Calculated properties

Formula, Functional, Remark, Result
Fm-3m GeTe(100) on F-43m AlSb(110), r²SCAN+rVV10, -, ideal work of separation 0.65 J m-2; shortest distance across the interface 2.69 angstrom; interfacial dipole -0.35 eV
CuAu₃ (110) (Pm3̄m) grown on AgAlS₂ (101) (I4̄2d), r²SCAN+rVV10, this method failed a lab check: work of separation, ideal work of separation 1.41 J m-2